crystal & symmetry & theory & result \\
\hline
CuC4N6 & P42/mnm & PET-OMat-S+D3(BJ) (machine-learned potential) & unit-cell volume (Z = 2) 342.8 Å³ \\
K₂TiF₆ (dipotassium hexafluorotitanate) & P3̄m1 & r2SCAN meta-GGA & unit cell volume 129.5 Å³; number of atoms in the cell 9 \\
Cs₂NaAsF₆ & Fm3̄m & HSE06 hybrid DFT & unit cell volume (40 atoms) 716.1 Å³ \\
TaNbW & Cmcm & r2SCAN meta-GGA & unit cell volume (Z = 4) 206.8 Å³ \\